At the LDA level, V3S4 (C2/m) (remark: other calculations of this phase find no net moment) shows a total spin moment per formula unit of 1.87 μB.

According to r²SCAN, Mn2C (P-31m) has a total spin moment per formula unit of 5.27 μB.

According to GGA-PBE, Mn2PdCo3 (P3m1) (remark: doubtful: the cell isn't fully relaxed; another spin order may be lower) has a total spin moment per formula unit of 5.75 μB.

According to r²SCAN, ZnCeAsO (P4/nmm) has a total spin moment per formula unit of 1.0 μB.

At the r2SCANh level, cubic perovskite TaRbO3 shows a total spin moment per formula unit of 0.00 μB.

At the GGA-PBEsol level, Ni3PtFe2 (P4/mmm) (remark: another spin order may be lower) shows a total spin moment per formula unit of 7.36 μB.

According to vdW-DF3-opt2, C15 V2Ta has a total spin moment per formula unit of 0.00 μB.

According to r²SCAN, CuPd5 (C2/m) has a total spin moment per formula unit of 1.37 μB.

At the r2SCAN+rVV10 level, Si4Se9 (P21) shows a total spin moment per formula unit of 0.00 μB.

At the WC level, PdMnSi (P-62m) (remark: other calculations of this phase find no net moment) shows a total spin moment per formula unit of 3.04 μB.

According to r²SCAN, Hf12O23 (P1) has a total spin moment per formula unit of 0.00 μB.

According to r2SCAN+rVV10, TiPaLiSe4 (Imma) has a total spin moment per formula unit of 2.00 μB.

At the r²SCAN level, ZrP2 (P4/nmm) shows a total spin moment per formula unit of 0.00 μB.

At the r²SCAN level, BeNiCo2B2 (Cmcm) shows a total spin moment per formula unit of 0.00 μB.

According to HSEsol, Sn15Cd8TiMg8P32 (P-4) has a total spin moment per formula unit of 0.00 μB.

According to r²SCAN, BaZnAs2O5 (C2/c) has a total spin moment per formula unit of 0.00 μB.

According to GGA-PBEsol, BiRuO3 (Pm-3m) (remark: another spin order may be lower) has a total spin moment per formula unit of 0.86 μB.

According to GGA-PBEsol, Ni3Zr4Ge (Pmm2) has a total spin moment per formula unit of 0.00 μB.

According to PBE+U, NiRbAsO4 (R-3) has a total spin moment per formula unit of 0.00 μB.

According to r²SCAN, Rb2CrF5 (Cmcm) has a total spin moment per formula unit of 0.00 μB.

At the GGA-PBEsol level, SrTl4Te (Cmcm) shows a total spin moment per formula unit of 0.00 μB.

At the r²SCAN level, CoMnB (Fmmm) shows a total spin moment per formula unit of 2.95 μB.

According to r²SCAN, In2Pt9Mn (P4/mmm) has a total spin moment per formula unit of 4.61 μB.

According to r2SCAN+rVV10, Zn2MnWS6 (P3) has a total spin moment per formula unit of 0.00 μB.

According to GGA-PBE, NaHf2N3 (Cmc21) has a total spin moment per formula unit of 0.00 μB.

According to r2SCAN+rVV10, RuBaF6 (R-3) has a total spin moment per formula unit of 2.0 μB.

According to r²SCAN, OsMnCa2O6 (P21/m) has a total spin moment per formula unit of 0.00 μB.

At the r²SCAN level, Ni6MgSb (Pmm2) shows a total spin moment per formula unit of 0.00 μB.

At the LDA level, K2ZnSi2O6 (C2221) shows a total spin moment per formula unit of 0.00 μB.

At the r2SCAN+rVV10 level, MoNS (R-3m) shows a total spin moment per formula unit of 0.00 μB.

According to r2SCAN+rVV10, MnBaSi (P4/nmm) has a total spin moment per formula unit of 0.00 μB.

At the r²SCAN level, Ga4Ru7Fe4Mn (P-43m) shows a total spin moment per formula unit of 11.14 μB.